{"formula": "SnPbSSe", "sg": "P3m1", "xc": "PBEsol", "unit cell volume (Z = 1) [Å³]": 106.8}